With optB86b-vdW, we obtain for α-As2Te3 (C2/m) an isotropic Poisson's ratio of 0.217, an elastic constant C11 of 47.8 GPa, an elastic constant C12 of 9.8 GPa and an elastic constant C13 of 11.7 GPa.